Computed values

According to r2SCAN+DMFT at 600 K with a fixed double counting, paramagnetic, TiNb5Mn9Sn5 [I-4] (double counting: fixed, bands: r2scan, kelvin: 600) has a paramagnet's gap by DMFT of 0.0 eV, a paramagnet's largest lasting local moment along one axis by DMFT of 1.03 μB and a largest instantaneous local moment along one axis by DMFT of 2.30 μB.

According to PBEsol+DMFT at 600 K with a fixed double counting, paramagnetic, τ-Mo2Co21B6 has a paramagnet's gap by DMFT of 0.0 eV, a mass enhancement by DMFT of 1.85, an electronic heat capacity coefficient γ by DMFT, per formula unit of 246.1 mJ/(mol K²), a largest instantaneous local moment along one axis by DMFT of 1.78 μB and a paramagnet's largest lasting local moment along one axis by DMFT of 0.74 μB.

According to r2SCAN+DMFT at 600 K with a fixed double counting, paramagnetic, ReMnRh6 [P4/mmm] has a paramagnet's gap by DMFT of 0.0 eV, a largest instantaneous local moment along one axis by DMFT of 3.84 μB and a paramagnet's largest lasting local moment along one axis by DMFT of 3.68 μB.

At the r2SCAN+DMFT at 600 K with a fixed double counting, paramagnetic level, MoMn3C2 [P-3m1] (double counting: fixed, bands: r2scan, kelvin: 600) shows a paramagnet's gap by DMFT of 0.0 eV.

At the PBEsol+DMFT at 600 K with a fixed double counting, paramagnetic level, Mn2FeB2 [P4/mbm] shows a paramagnet's gap by DMFT of 0.0 eV, a mass enhancement by DMFT of 3.37, an electronic heat capacity coefficient γ by DMFT, per formula unit of 86.4 mJ/(mol K²), a largest instantaneous local moment along one axis by DMFT of 2.32 μB and a lasting local moment by DMFT of 1.38 μB.

According to PBEsol+DMFT at 600 K with U = 4.1 eV, paramagnetic, Li2Sr2Nb3O10 [I4/mmm] (u: 4.1, double counting: following, bands: pbesol, kelvin: 600) has a paramagnet's gap by DMFT of 0.0 eV, a mass enhancement by DMFT of 1.21, an electronic heat capacity coefficient γ by DMFT, per formula unit of 12.8 mJ/(mol K²), a paramagnet's largest lasting local moment along one axis by DMFT of 0.21 μB and a largest instantaneous local moment along one axis by DMFT of 1.425 μB.

According to r2SCAN+DMFT at 600 K with a fixed double counting, paramagnetic, Ti5Mn4Al [P4/mmm] (double counting: fixed, bands: r2scan, kelvin: 600) has a paramagnet's gap by DMFT of 0.0 eV, a mass enhancement by DMFT of 1.29, a paramagnet's largest lasting local moment along one axis by DMFT of 0.37 μB and a largest instantaneous local moment along one axis by DMFT of 1.85 μB.

At the r2SCAN+DMFT at 600 K with J = 0.5 eV and a fixed double counting, paramagnetic level, TiMn2GaC2 [P63/mmc] (j: 0.5, double counting: fixed, bands: r2scan, kelvin: 600) shows a paramagnet's gap by DMFT of 0.0 eV, a paramagnet's largest lasting local moment along one axis by DMFT of 0.70 μB and a largest instantaneous local moment along one axis by DMFT of 1.93 μB.

At the r2SCAN+DMFT at 600 K with a fixed double counting, paramagnetic level, FeBi2 [I4/mcm] shows a paramagnet's gap by DMFT of 0.0 eV, a largest instantaneous local moment along one axis by DMFT of 2.63 μB and a paramagnet's largest lasting local moment along one axis by DMFT of 2.37 μB.

According to r2SCAN+DMFT at 600 K with a fixed double counting, paramagnetic, V2CoRu3GeAs [Pmm2] (double counting: fixed, bands: r2scan, kelvin: 600) has a paramagnet's gap by DMFT of 0.0 eV, a paramagnet's largest lasting local moment along one axis by DMFT of 0.67 μB and a largest instantaneous local moment along one axis by DMFT of 1.87 μB.

At the PBEsol+DMFT at 600 K with a fixed double counting, paramagnetic level, Ni5Pd12Zn [Cmmm] shows a paramagnet's gap by DMFT of 0.0 eV, a mass enhancement by DMFT of 1.94, an electronic heat capacity coefficient γ by DMFT, per formula unit of 162.0 mJ/(mol K²), a largest instantaneous local moment along one axis by DMFT of 1.08 μB and a paramagnet's largest lasting local moment along one axis by DMFT of 0.68 μB.

According to PBEsol+DMFT at 600 K with a fixed double counting, paramagnetic, TaNb3V2Se16S2 [Pm] (double counting: fixed, bands: pbesol, kelvin: 600) has a paramagnet's gap by DMFT of 0.0 eV, a mass enhancement by DMFT of 2.13, an electronic heat capacity coefficient γ by DMFT, per formula unit of 46.2 mJ/(mol K²), a paramagnet's largest lasting local moment along one axis by DMFT of 1.01 μB and a largest instantaneous local moment along one axis by DMFT of 1.96 μB.